DFT results

Nb5Mn4Ru (P4/mmm) (+3% biaxial strain in the (001) plane) was studied in r2SCAN meta-GGA, where its mean in-plane stress σ∥ (positive = tensile) equals 12.87 GPa.
Within vdW-DF-cx, WSe3 (Pm-3m) (+2.4% biaxial strain in the (001) plane) is found to have a mean in-plane stress σ∥ (positive = tensile) of 3.738 GPa.
Within OFR2, BaAgGa3 (I4mm) (+2.4% biaxial strain in the (001) plane) is found to have a mean in-plane stress σ∥ (positive = tensile) of 1.724 GPa.
Within r2SCAN meta-GGA, Ag10InSn (C2/m) (+1.5% biaxial strain in the (001) plane) is found to have a mean in-plane stress σ∥ (positive = tensile) of 0.463 GPa.